Computed values

r²SCAN+U+rVV10 predicts that trigonal TiBr2 (P-3m1, trigonal) has a Ti-projected mean phonon frequency of 186 cm-1 and a Br-projected mean phonon frequency of 116 cm-1.
r²SCAN+rVV10 with HSE06 band edges predicts that MgAs4(101) (P4_12_12) on a Sr3Ti2O7(001) (I4/mmm) substrate has a valence band lineup (MgAs4 measured from Sr3Ti2O7) of 2.01 eV and a conduction band lineup (MgAs4 measured from Sr3Ti2O7) of -0.0372 eV.
r²SCAN and HSE06 gives tetragonal Na5Gd4Si4O16F (I-4, tetragonal) a C11 of 170 GPa, a C12 of 83.6 GPa, a C13 of 74.1 GPa, a C33 of 200 GPa, a C44 of 52.5 GPa and a C66 of 44.6 GPa.
r²SCAN+rVV10 predicts that orthorhombic SrSb2Se4 (Cmcm, orthorhombic) has an energy separation ΔE to the next valence band of 0.17 eV.
PBEsol predicts that tetragonal MgRu2Al3 (P4/mmm, tetragonal) has an elastic stiffness coefficient c33 of 130.8 GPa, an elastic stiffness coefficient c44 of 105.6 GPa, an isotropically averaged Drude plasma energy of 4.337 eV, an ωp (basal plane) of 4.693 eV, a ħω_p,c of 3.518 eV and a bulk resistivity × MFP, directional mean of 18.26 10⁻¹⁶ Ω m².
r2SCAN gives trigonal Lu3B3N (P-3m1, trigonal) a formation enthalpy of -1.0 eV/atom.
r2SCAN gives NaFeS2 (I4/mcm) a crystallographic density Dx of 3.05 g cm⁻³ and a cohesive energy of 3.78 eV/atom.
r2SCAN predicts that triclinic BaLuHO2 (P1, triclinic) has a net magnetic moment μ of 0.0 μ_B/atom.